crystal	symmetry	method	result
RbInSiTe4	P21/m	r²SCAN+rVV10	V/N 36.9 A^3/atom
C₈H₇NO₄	P2₁/c	r²SCAN+rVV10	distance to the convex hull 386 meV/atom; cohesive energy (E_coh) 4.97 eV/atom; ρ 1.57 g/cm3